Q: What does r²SCAN give for Ca6ZrO8 (calcium zirconium oxide) (Fm-3m)?
A: The upper limit of the phonon spectrum is 611 cm⁻¹, the first moment of the normalized phonon density of states is 310 cm⁻¹, the Debye temperature from the mean phonon frequency is 595 K, the maximum phonon gap width Δω_max is 12 cm⁻¹, the zero-point energy correction is 57.6 meV/atom and the specific heat at constant volume at 298 K is 0.668 J/(g K).

Task: estimate the r²SCAN result for Zr6IrN4 (Cmcm).
Answer: ΔHf -1.62 eV/atom

Q: What does HSE06 give for a P_{Si} center in chalcopyrite BeSiN2?
A: The (+1/0) donor level above the valence band is 4.80 eV and the (+1/0) donor level below the conduction band is 0.07 eV.

Q: What does r²SCAN give for intermetallic Fe4Ni (Fmmm)?
A: The hyperbolic bandwidth is 0.00 eV and the mean imaginary part of the interband dielectric function from 800 to 2500 nm is 21.

Task: estimate the r²SCAN+SOC result for intermetallic La2Y2PtCu3 (Pmm2) (Pmm2-ordered, unlike-pair fraction 75%).
Answer: D(E) averaged from about 0.4 eV below to about 0.4 eV above EF 0.788 states/eV per atom

Task: estimate the r²SCAN result for La5O2NS4 (C2/m) (at a temperature of 300 K).
Answer: percentage ratio of third-order to harmonic forces under classical thermal sampling 14, 100 × τ_4ph⁻¹/τ_total⁻¹ for heat-carrying modes 6 and percentage of lattice thermal conductivity from wave-like tunnelling 9

Q: What does r²SCAN+rVV10 give for MgSbSe2Br (C2/m)?
A: The energy above the convex hull is 0.0 meV/atom, the atomisation energy per atom is 3.25 eV/atom, the calculated density is 4.93 g/cm^3 and the E_form (SOC) is -0.948 eV/atom.

Q: What does r²SCAN+U give for Na4ZnCr3O8 (sodium zinc chromium oxide) (R-3m)?
A: The real permittivity ε′ at 633 nm is 3.3 and the imaginary part of the dielectric function at 633 nm is 0.40.

Q: What does r²SCAN+U give for Rb3PuF6 (rubidium plutonium fluoride) (P2_1/c)?
A: The abs(m_spin) on Pu (SOC) is 4.23 μ_B and the net spin magnetic moment including spin–orbit interaction is 4.86 μB per formula unit.

Q: What does r²SCAN give for perovskite LaPdO3?
A: The total magnetic moment per atom is 0.00 μ_B/atom.

Task: estimate the QSGW with the vertex result for GeSi2C3 (Cmc2_1).
Answer: QP energy gap at the vertex-corrected QSGW level 3.80 eV and minimum vertical gap Eg,dir at the vertex-corrected QSGW level 3.80 eV

Task: estimate the r²SCAN result for AlAm2TaO6 (I4/m).
Answer: calculated VBM–CBM gap 0.45 eV